MACE-MPA-0 (machine-learned potential) run on TaAlO4 (space group #12) finished: unit-cell volume = 292.6 Å³, number of formula units Z = 4
HSE06 run on PdCuHf2 (space group #225) finished: unit-cell volume (16 atoms) = 284.3 Å³